Na₂InBiCl₆ (#146) was studied in DFT (PBEsol), where its elastic constant C13 equals 14.41 GPa, its elastic constant C33 equals 22.83 GPa, its elastic constant C44 equals 7.58 GPa, its Voigt-Reuss-Hill Poisson ratio ν_VRH equals 0.359, its polycrystalline longitudinal elastic wave velocity vl equals 2.777 km/s and its transverse sound velocity vt of the polycrystalline aggregate equals 1.300 km/s.
Within r2SCAN meta-GGA, MgCdHg₂Te₄ (#160) is found to have an elastic constant C13 of 26.10 GPa, an elastic constant C33 of 64.75 GPa, an elastic constant C44 of 11.98 GPa, a Voigt-Reuss-Hill Poisson ratio ν_VRH of 0.343, a polycrystalline longitudinal elastic wave velocity vl of 3.057 km/s and a transverse sound velocity vt of the polycrystalline aggregate of 1.494 km/s.
Within DFT (PBEsol), Cr₆ZnSi (#123) (remark: doubtful) is found to have an elastic constant C13 of 113.9 GPa, an elastic constant C33 of 209.0 GPa, an elastic constant C44 of 106.0 GPa, a largest on-site spin moment of 1.597 μB, a Voigt-Reuss-Hill Poisson ratio ν_VRH of 0.267 and a polycrystalline longitudinal elastic wave velocity vl of 5.873 km/s.
Within DFT (PBEsol), Sc₂HfZn (#123) is found to have an elastic constant C13 of 64.04 GPa, an elastic constant C33 of 111.0 GPa, an elastic constant C44 of 63.07 GPa, a Voigt-Reuss-Hill Poisson ratio ν_VRH of 0.270, a polycrystalline longitudinal elastic wave velocity vl of 4.481 km/s and a transverse sound velocity vt of the polycrystalline aggregate of 2.515 km/s.
W2MnPtNi2 (P4mm) was studied in r2SCAN meta-GGA (remark: not the ground state), where its elastic constant C13 equals 172.2 GPa, its elastic constant C33 equals 330.2 GPa, its elastic constant C44 equals 122.4 GPa, its largest on-site spin moment equals 3.781 μB, its Voigt-Reuss-Hill Poisson ratio ν_VRH equals 0.333 and its polycrystalline longitudinal elastic wave velocity vl equals 4.899 km/s.
NaBaAgGeS₄ (#82) (on the lattice of NaBaAgSnS4) was studied in DFT (PBEsol), where its elastic constant C13 equals 21.96 GPa, its elastic constant C33 equals 44.69 GPa, its elastic constant C44 equals 15.16 GPa, its Voigt-Reuss-Hill Poisson ratio ν_VRH equals 0.308, its polycrystalline longitudinal elastic wave velocity vl equals 3.678 km/s and its transverse sound velocity vt of the polycrystalline aggregate equals 1.936 km/s.
Within DFT (PBEsol), CdCu₂I₄ (#121) is found to have an elastic constant C13 of 15.88 GPa, an elastic constant C33 of 25.92 GPa, an elastic constant C44 of 12.36 GPa, a Voigt-Reuss-Hill Poisson ratio ν_VRH of 0.297, a polycrystalline longitudinal elastic wave velocity vl of 2.483 km/s and a transverse sound velocity vt of the polycrystalline aggregate of 1.335 km/s.
AgLiCdSiS₄ (#82) was studied in DFT (PBEsol), where its elastic constant C13 equals 43.51 GPa, its elastic constant C33 equals 65.93 GPa, its elastic constant C44 equals 22.06 GPa, its Voigt-Reuss-Hill Poisson ratio ν_VRH equals 0.344, its polycrystalline longitudinal elastic wave velocity vl equals 4.561 km/s and its transverse sound velocity vt of the polycrystalline aggregate equals 2.226 km/s.
LaTlSe2 (R-3m) was studied in r2SCAN meta-GGA, where its elastic constant C13 equals 26.31 GPa, its elastic constant C33 equals 55.17 GPa, its elastic constant C44 equals 22.86 GPa, its Voigt-Reuss-Hill Poisson ratio ν_VRH equals 0.273, its polycrystalline longitudinal elastic wave velocity vl equals 3.198 km/s and its transverse sound velocity vt of the polycrystalline aggregate equals 1.788 km/s.
Within DFT (PBEsol), TiGeAs (#107) is found to have an elastic constant C13 of 56.84 GPa, an elastic constant C33 of 230.1 GPa, an elastic constant C44 of 129.8 GPa, a Voigt-Reuss-Hill Poisson ratio ν_VRH of 0.147, a polycrystalline longitudinal elastic wave velocity vl of 6.190 km/s and a transverse sound velocity vt of the polycrystalline aggregate of 3.980 km/s.
Within vdW-DF3-opt1, MgY2Ag (P4/mmm) is found to have an elastic constant C13 of 41.31 GPa, an elastic constant C33 of 74.70 GPa, an elastic constant C44 of 36.22 GPa, a Voigt-Reuss-Hill Poisson ratio ν_VRH of 0.282, a polycrystalline longitudinal elastic wave velocity vl of 4.241 km/s and a transverse sound velocity vt of the polycrystalline aggregate of 2.337 km/s.
BaLa₂Ir (#160) was studied in r2SCAN meta-GGA, where its elastic constant C13 equals 11.58 GPa, its elastic constant C33 equals 25.38 GPa, its elastic constant C44 equals 6.19 GPa, its Voigt-Reuss-Hill Poisson ratio ν_VRH equals 0.320, its polycrystalline longitudinal elastic wave velocity vl equals 2.343 km/s and its transverse sound velocity vt of the polycrystalline aggregate equals 1.205 km/s.
MgHgZn₂Te₄ (#121) was studied in DFT (PBEsol), where its elastic constant C13 equals 37.01 GPa, its elastic constant C33 equals 61.52 GPa, its elastic constant C44 equals 22.99 GPa, its Voigt-Reuss-Hill Poisson ratio ν_VRH equals 0.328, its polycrystalline longitudinal elastic wave velocity vl equals 3.381 km/s and its transverse sound velocity vt of the polycrystalline aggregate equals 1.711 km/s.
MgCdO2 (I-42d) was studied in DFT-LDA, where its elastic constant C13 equals 113.3 GPa, its elastic constant C33 equals 135.2 GPa, its elastic constant C44 equals 50.96 GPa, its Voigt-Reuss-Hill Poisson ratio ν_VRH equals 0.386, its polycrystalline longitudinal elastic wave velocity vl equals 5.574 km/s and its transverse sound velocity vt of the polycrystalline aggregate equals 2.400 km/s.
TaRu2Sb (P4/mmm) was studied in DFT (PBEsol), where its elastic constant C13 equals 191.2 GPa, its elastic constant C33 equals 353.6 GPa, its elastic constant C44 equals 46.35 GPa, its ħω_p (directional average) equals 5.169 eV, its unscreened plasma energy in the basal plane equals 4.066 eV and its c-axis Drude plasma frequency equals 6.863 eV.
Within rVV10, ZrSHCl (#160) is found to have an elastic constant C13 of 10.21 GPa, an elastic constant C33 of 45.62 GPa, an elastic constant C44 of 8.69 GPa and a Voigt-Reuss-Hill Poisson ratio ν_VRH of 0.265.
Within DFT (PBEsol), AgAlGeSe₄ (#82) is found to have an elastic constant C13 of 31.10 GPa, an elastic constant C33 of 53.63 GPa, an elastic constant C44 of 27.92 GPa, a Voigt-Reuss-Hill Poisson ratio ν_VRH of 0.274, a polycrystalline longitudinal elastic wave velocity vl of 3.497 km/s and a transverse sound velocity vt of the polycrystalline aggregate of 1.952 km/s.
VRuNi (#187) was studied in HISS, where its elastic constant C13 equals 157.3 GPa, its elastic constant C33 equals 583.6 GPa, its elastic constant C44 equals 45.16 GPa, its Voigt-Reuss-Hill Poisson ratio ν_VRH equals 0.345, its polycrystalline longitudinal elastic wave velocity vl equals 6.476 km/s and its transverse sound velocity vt of the polycrystalline aggregate equals 3.147 km/s.